Simulation summary

Cl6Cs2Cu2Mn (C2/m) / r2SCAN+U+rVV10 shifted to the HSE06 gap / refractive index extrapolated to infinite wavelength: 1.82 / high-frequency dielectric constant: 3.31 / real part of the complex refractive index at 589 nm: 1.86 / optical birefringence (λ → ∞): 0.031 / Δn(589 nm): 0.032 / Vd: 25